Computed values

HISS predicts that the (100) surface of GdNiO3 (Pnma) (5.5 Å film) (remark: doubtful: this k-mesh is coarse for a metal) has a surface electron affinity of 5.30 eV.
r²SCAN+rVV10 predicts that GaGeTe3 (Cmc2_1) (remark: has imaginary modes; without LO-TO splitting) has a top optical phonon of 230 cm⁻¹.
r²SCAN+rVV10 predicts that Ca6P2Pt (P-62m) has a states at the Fermi level of 0.45 per eV per atom.
r²SCAN+rVV10 predicts that LuAsSe (Pnma) has a volume of 20.9 Å³ per atom.
DFT (r2SCAN) gives BaNNb3O7 (Cm) a mean electron mass of 0.95 electron masses.
DFT (r2SCAN) gives La3Ga2 (P4/mbm) a field gradient Vzz (Ga) of -0.98 ×10²¹ V/m², a field gradient's asymmetry (Ga) of 0.20, a quadrupole coupling size (Ga) of 4.05 MHz and a highest NQR line (Ga) of 2.04 MHz.
r²SCAN+rVV10 gives C2/c LaNbO4(010) on Cmcm Ta3N5(110) a work of separation of 1.42 J/m², a shortest distance across of 2.06 Å and an interface dipole of -1.02 eV.
r²SCAN+U gives MnNbO8Sn2 (Cmmm) a net moment of 0.00 μB per atom.